First-principles data

r2SCAN with HSE06's opening run on a-SiO2/largely crystalline HfO2 with a dipole layer of mixed oxide, 75% Sn plus 25% Ge (remark: a learned potential made the glass) finished: theoretical slab band-gap energy = 3.739 eV